DFT results

## SrSe(100)/Te(10-10)
r2SCAN+rVV10 results
work of separation: 0.382 J/m²
shortest distance across: 3.14 Å
interface dipole: -0.575 eV

## P21/m ZrTe3(001) on P-3m1 HfTe2(0001)
r2SCAN+rVV10 results
work of separation: 0.294 J/m²
shortest distance across: 3.82 Å
contact potential: 0.318 eV

## LiCl(100)/tetragonal BaTiO3(100)
r2SCAN+rVV10 results
work of separation: 0.627 J/m²
shortest distance across: 2.00 Å
interface dipole: 0.517 eV

## RbCl(110)/rhombohedral Al2O3(01-12)
r2SCAN+rVV10 results
work of separation: 0.534 J/m²
shortest distance across: 2.38 Å
interface dipole: -1.26 eV

## fcc Co(111)/SrAgP(0001)
r2SCAN+rVV10 results
remark: this method failed a lab check: work of separation
work of separation: 2.28 J/m²

## TlErS2(0001)/ScVO4(100)
r2SCAN+rVV10 results
work of separation: 0.20 J/m²
shortest distance across: 3.01 Å
interface dipole: -0.78 eV

## TiS2(0001)/BAs(111)B
r2SCAN+rVV10 results
work of separation: 0.737 J/m²
shortest distance across: 1.97 Å
interface dipole: 1.03 eV

## I-42d AgGaTe2(101) on Fm-3m LiBr(100)
r2SCAN+rVV10 results
work of separation: 0.173 J/m²
shortest distance across: 3.09 Å
interface dipole: 0.341 eV

## Fd-3m HfW2(100) on Pnma Cd2GeAs4(001)
r2SCAN+rVV10 results
remark: this method failed a lab check: work of separation
work of separation: 3.37 J/m²

## ZnPtF6(01-12)/ZnPdF6(01-12)
r2SCAN+rVV10 results
work of separation: 1.11 J/m²
shortest distance across: 2.01 Å
interface dipole: -0.0159 eV

## CaCO3(0001)/MoSe2(0001)
r2SCAN+rVV10 results
work of separation: 0.244 J/m²
shortest distance across: 2.97 Å
interface dipole: 0.188 eV

## hexagonal GaN(11-20)/InGaP2(112) [zincblende (110)]
r2SCAN+rVV10 results
work of separation: 1.26 J/m²
shortest distance across: 1.78 Å
interface dipole: -0.24 eV

## Pm-3m VIr3(111) on Fm-3m Cu(111), fit 2
r2SCAN+rVV10 results
work of separation: 3.93 J/m²
shortest distance across: 2.46 Å
contact potential: 0.613 eV

## ZnSiO3(100)/MgF2(101)
r2SCAN+rVV10 results
work of separation: 0.89 J/m²
shortest distance across: 1.99 Å
interface dipole: -1.53 eV

## P63/mmc Ta2AlC(0001) on P213 ZrOS(110)
r2SCAN+rVV10 results
remark: this method failed a lab check: work of separation
work of separation: 2.43 J/m²

## Cu3Sn(001)/SrZn2P2(10-11)
r2SCAN+rVV10 results
remark: this method failed a lab check: work of separation
work of separation: 0.72 J/m²

## cubic GaN(110)/LaTaO4(100)
r2SCAN+rVV10 results
work of separation: 1.20 J/m²
shortest distance across: 1.95 Å
interface dipole: 1.15 eV

## Ima2 Ca2Al2O5(110) on Fm-3m MgS(100)
r2SCAN+rVV10 results
work of separation: 0.987 J/m²
shortest distance across: 1.94 Å
interface dipole: -0.325 eV

## NaF(100)/AlO2H(100)
r2SCAN+rVV10 results
work of separation: 0.376 J/m²
shortest distance across: 1.54 Å
interface dipole: -1.02 eV

## Co2AlSi2(01-11)/TiSi2(111) [Fddd]
r2SCAN+rVV10 results
work of separation: 2.69 J/m²
shortest distance across: 2.16 Å
contact potential: 0.184 eV

## Pnma TiSi(001) on Pmn21 Cu2CdSiS4(010)
r2SCAN+rVV10 results
remark: this method failed a lab check: work of separation
work of separation: 1.49 J/m²

## Bi(0001) on La2SiO5(100) (X1 oxyorthosilicate structure)
r2SCAN+rVV10 results
remark: this method failed a lab check: a work of adhesion's change between two substrates
work of separation: 0.430 J/m²
work of adhesion (at most twice the metal's surface energy): 0.425 J/m²
contact angle: 68.5 degrees

## Li2ZrF6(10-10)/trigonal SiO2(01-11)
r2SCAN+rVV10 results
work of separation: 0.437 J/m²
shortest distance across: 1.61 Å
interface dipole: -0.243 eV

## Be(0001)/Ca4As2O(101)
r2SCAN+rVV10 results
remark: this method failed a lab check: work of separation
work of separation: 1.38 J/m²